- ScN(001)/Cu(001) interface: r²SCAN+rVV10 with HSE06 band edges Schottky barrier Φ_n -0.17 eV
- SrMg₄La₅ (P4/mmm): r2SCAN meta-GGA electronic density of states near the Fermi level (within about 0.4 eV) 1.111 states/eV per atom
- RbPaS₃ (Pm3̄m), S self-interstitial: r²SCAN+rVV10 with HSE06 band edges (remark: further charges may be stable) ZPL for capture of a valence-band hole (initial charge state -2) 1.31 eV, classical barrier for nonradiative hole capture in charge state -2 0.02 eV
- HfZr3O (Pm-3m): r2SCAN meta-GGA interband ε_2 at 0.5 eV 32, interband ε_2 at 0.75 eV 44, interband ε_2 at 1 eV 28, interband ε_2 at 1.25 eV 23, interband ε_2 at 1.5 eV 28, interband ε_2 at 2 eV 31